DFT results

Within r2SCAN, orthorhombic Eu2BiVO6 (Cmc2_1) is found to have an E_above_hull of 52 meV per atom, a crystal binding energy relative to isolated atoms of 5.52 eV/atom, a density ρ of 7.00 g/cm³ and a formation energy per atom including spin-orbit coupling of -2.643 eV/atom.

Ba4TiIrO8 (Cmmm) was studied in r2SCAN, where its E_above_hull equals 0.0 meV per atom, its crystal binding energy relative to isolated atoms equals 5.77 eV/atom, its density ρ equals 7.08 g/cm³ and its formation energy per atom including spin-orbit coupling equals -2.732 eV/atom.

C8H9N3O2 (P-1) was studied in r²SCAN+rVV10, where its E_above_hull equals 256 meV per atom, its crystal binding energy relative to isolated atoms equals 4.85 eV/atom and its density ρ equals 1.56 g/cm³.

orthorhombic AgIn(SeO3)2 (Pnma) was studied in r2SCAN, where its E_above_hull equals 0.0 meV per atom, its crystal binding energy relative to isolated atoms equals 3.75 eV/atom and its density ρ equals 5.43 g/cm³.

In(SeO4)F (C2/m) was studied in r2SCAN, where its E_above_hull equals 32 meV per atom, its crystal binding energy relative to isolated atoms equals 3.79 eV/atom and its density ρ equals 4.38 g/cm³.

Within r2SCAN, Dy3CuGeSe7 (P63) (remark: 4f levels left out) is found to have an E_above_hull of 7 meV per atom and a density ρ of 6.98 g/cm³. When Dy3CuGeSe7 (P63) is measured, the density is 7.118 g/cm³ (hexagonal, single crystal, calculated from X-ray cell).

Within r²SCAN+rVV10, monoclinic Rb2Ra3Br8 (C2/m) is found to have an E_above_hull of 140 meV per atom, a crystal binding energy relative to isolated atoms of 3.64 eV/atom, a density ρ of 3.88 g/cm³ and a formation energy per atom including spin-orbit coupling of -2.208 eV/atom.

Within r²SCAN+U+rVV10, monoclinic CuSiF6·4H2O (P2_1/c) is found to have an E_above_hull of 0.0 meV per atom and a density ρ of 2.75 g/cm³. In experiments on it, the density is 2.56 g/cm³ (monoclinic, 298 K).